Computed values

tetragonal CdZnGe2P4 (I-4, tetragonal), Ge-site Sb, site 2d at 0 0.5 0.75, in the growth that favours it most
functional: r²SCAN with HSE06 band edges
E_f(q = +1, EF = E_VBM): 0.28 eV
E_f(q = 0, EF = E_VBM): 1.64 eV
E_f(q = -1, EF = E_VBM): 3.33 eV

rhombohedral Rb3(B12H12)Cl (R-3m, rhombohedral)
functional: r²SCAN
ab-plane effective electron mass: 0.44 m_0
electron m* (∥ c): 0.50 m_0

orthorhombic BaCuScTe3 (Cmcm, orthorhombic)
functional: HSE06 + SOC
intrinsic electrical conductivity in the a direction divided by the relaxation time at 300 K: 1.6e-05 ×10¹⁸ per Ω m s
intrinsic electrical conductivity in the a direction divided by the relaxation time at 600 K: 0.014 ×10¹⁸ per Ω m s
intrinsic electrical conductivity in the a direction divided by the relaxation time at 900 K: 0.18 ×10¹⁸ per Ω m s
σbb/τ at zero doping and T = 300 K: 5.1e-06 ×10¹⁸ per Ω m s
σbb/τ at zero doping and T = 600 K: 0.0048 ×10¹⁸ per Ω m s
σbb/τ at zero doping and T = 900 K: 0.063 ×10¹⁸ per Ω m s

cubic GaMo4Te4Se4 (F-43m, cubic), (100) slab, Te2Se2 termination above 2 Mo
functional: r²SCAN
position of filled surface states above the valence band edge: 0.13 eV
mean of the two principal surface stresses (tension positive): 1.0 N/m